{"formula": "RbK2H2F", "sg": "I4/mmm, No. 139", "case": "(110) facet, t_film = 11.2 Å", "xc": "DFT-HSE06", "conduction band minimum below the vacuum level [eV]": 0.60}
{"formula": "MoO3", "sg": "Pc, No. 7", "case": "(10-1) facet, terminated by half a layer of O, with O beneath, from the bulk band edges", "xc": "DFT-HSE06", "conduction band minimum below the vacuum level [eV]": 5.65, "experiment": "MoO3 (Pnma): surface electron affinity = 6.4 eV"}
{"formula": "CaMgB14", "sg": "Imma, No. 74", "case": "(010) facet, terminated by half a layer of CaMg, with B beneath, from the bulk band edges", "xc": "DFT-r2SCAN", "conduction band minimum below the vacuum level [eV]": 2.66}
{"formula": "TbCuS2", "sg": "P21/c", "case": "(010) surface, ending in Tb over S, from the bulk band edges", "xc": "DFT-HSE06", "remark": "4f levels left out", "conduction band minimum below the vacuum level [eV]": 1.88}
{"formula": "Ag2CdGeSe3Te", "sg": "Cm", "case": "(010) surface, 16.8 Å film", "xc": "DFT-HSE06", "conduction band minimum below the vacuum level [eV]": 4.64}
{"formula": "ordered GeSe0.5Te0.5", "case": "isolated sheet, uniaxial strain εxx = +3%, x ∥ shortest lattice vector", "xc": "DFT-PBEsol", "remark": "doubtful", "conduction band minimum below the vacuum level [eV]": 3.85}
{"formula": "ordered Ga0.2Al0.8P0.2As0.8", "sg": "Imm2, No. 44", "case": "(100) facet, t_film = 8.0 Å", "xc": "DFT-HSE06", "conduction band minimum below the vacuum level [eV]": 3.97}
{"formula": "YScO3", "sg": "Pnma", "case": "(001) surface, ending in 2 O over O, from the bulk band edges", "xc": "DFT-HSE06", "conduction band minimum below the vacuum level [eV]": 0.42}
{"formula": "Cu2ZnSiTe2S2", "sg": "C2, No. 5", "case": "(001) facet, terminated by half a layer of Zn, with Te beneath, from the bulk band edges", "xc": "DFT-r2SCAN", "conduction band minimum below the vacuum level [eV]": 3.95}
{"formula": "InAlTe3", "sg": "P21/c", "case": "(010) surface, 4.1 Å film", "xc": "DFT-HSE06", "conduction band minimum below the vacuum level [eV]": 3.38}
{"formula": "BiOI", "case": "isolated sheet, strained +1.5% along both in-plane axes", "xc": "HSE06@PBE", "conduction band minimum below the vacuum level [eV]": 4.78}
{"formula": "Mg2GaPN4", "sg": "Pmn2_1, No. 31", "case": "(110) facet, Ga-terminated, with N beneath, from the bulk band edges", "xc": "DFT-HSE06", "conduction band minimum below the vacuum level [eV]": 0.97}
{"formula": "Cs2P3", "sg": "Fmmm", "case": "(111) surface, ending in Cs over P, Cs and P, from the bulk band edges", "xc": "DFT-HSE06", "conduction band minimum below the vacuum level [eV]": 1.32}
{"formula": "NaAu(CN3S2)2·3H2O", "sg": "P-1, No. 2", "case": "(001) facet, H-terminated, with O beneath, from the bulk band edges", "xc": "r2SCAN+rVV10", "conduction band minimum below the vacuum level [eV]": 2.78}
{"formula": "Bi2InS4Cl", "sg": "C2/m", "case": "(20-3) surface, ending in S over half a plane of Cl, S and Bi, from the bulk band edges", "xc": "DFT-HSE06", "conduction band minimum below the vacuum level [eV]": 4.95}
{"formula": "CsClF2", "sg": "Pnnm, No. 58", "case": "(010) facet, t_film = 7.6 Å", "xc": "DFT (LDA)", "conduction band minimum below the vacuum level [eV]": 3.08}
{"formula": "Ba2TiS4", "sg": "Pnma, No. 62", "case": "(100) facet, terminated by S (out of BaS), with Ba (out of BaS), Ba, 2 S, S, Ti, Ti, S, 2 S, Ba, BaS, BaS and Ba beneath, from the bulk band edges", "xc": "r2SCAN+rVV10", "conduction band minimum below the vacuum level [eV]": 2.53}
{"formula": "SrAlB3O7", "sg": "Cmme, No. 67", "case": "(010) facet, B-terminated, with O beneath, from the bulk band edges", "xc": "DFT-r2SCAN", "conduction band minimum below the vacuum level [eV]": 2.36}
{"formula": "AgNb3O8", "sg": "Ibam", "case": "(110) surface, ending in O over O and 2 O, from the bulk band edges", "xc": "DFT-r2SCAN", "conduction band minimum below the vacuum level [eV]": 5.63}
{"formula": "In4As3P", "sg": "P-43m", "case": "(110) surface, ending in In2As2 over In2AsP, from the bulk band edges", "xc": "r2SCAN+rVV10", "conduction band minimum below the vacuum level [eV]": 4.81}
{"formula": "Tl2Se5", "case": "(010) film, about 12 Å thick, with S for the outermost Se", "xc": "HISS+SOC", "conduction band minimum below the vacuum level [eV]": 4.37}
{"formula": "monoclinic ZnAs2", "case": "(001) facet, terminated by 2 As, with ZnAs beneath, from the bulk band edges", "xc": "DFT-r2SCAN", "conduction band minimum below the vacuum level [eV]": 4.57}
{"formula": "Sr2CN2F2", "sg": "P-3m1, No. 164", "case": "(11-20) facet, t_film = 4.0 Å", "xc": "DFT (LDA)", "conduction band minimum below the vacuum level [eV]": 1.78}
{"formula": "Sb6SeTe8", "case": "neutral missing Te atom (site 2 of 4) in a sheet, supercell size: 30 atoms", "xc": "DFT-HSE06", "conduction band minimum below the vacuum level [eV]": 4.18}